Simulation summary

According to DFT-r2SCAN, Ni2PdO4 (nickel palladium oxide) (Cmmm, #65) has a net magnetization of 0.0 Bohr magnetons per atom.

According to DFT-r2SCAN, a (10-11) slab of LaNiO3 (lanthanum nickel oxide) (R-3c, #167) (half a plane of LaO termination above O) has a surface energy σ of 1.6 J m⁻².

At the r²SCAN+rVV10 level, K3CeU2Se6 (C2/m) shows a number of electrons in occupied 5f states per U atom of 3.1, a centre of gravity of the occupied U 5f states with respect to the top of the valence band of -0.37 eV, a number of electrons in occupied 4p states per Se atom of 4.7 and a centre of gravity of the occupied Se 4p states with respect to the top of the valence band of -3.27 eV.

According to r²SCAN with HSE06 band edges, a nitrogen dopant on a selenium site (NSe) in Sc2Se3 (scandium selenide) (Fddd, #70) (16e (0.37, 0.12, 0.12), under optimal growth conditions for forming this defect) has a defect formation energy ΔHD,q (q = +1, EF = EV) of 2.75 eV, a defect formation energy ΔHD,q (q = 0, EF = EV) of 2.19 eV and a defect formation energy ΔHD,q (q = -1, EF = EV) of 2.20 eV.